monoclinic Na2B8O13 in No. 14 by r2SCAN meta-GGA => crystal cohesive energy 6.42 eV/atom
CdCl2-type MnCl2, using the Hubbard-U-corrected r2SCAN-rVV10 structure by RPA => crystal cohesive energy 3.26 eV/atom [measured: cohesive energy 3.5 eV per atom (heats of formation)]